LuNi5Sn in Pnma, orthorhombic | DFT (r2SCAN) | nearest neighbours (Ni–Ni): 2.38 Å | nearest neighbours (Ni–Sn): 2.52 Å | nearest neighbours (Lu–Ni): 2.74 Å
Ti2CrIr2CuAl2 in P-4m2, tetragonal | DFT (r2SCAN) | nearest neighbours (Cu–Al): 2.60 Å | nearest neighbours (Ir–Al): 2.60 Å | nearest neighbours (Ti–Ir): 2.62 Å | nearest neighbours (Ti–Cr): 2.64 Å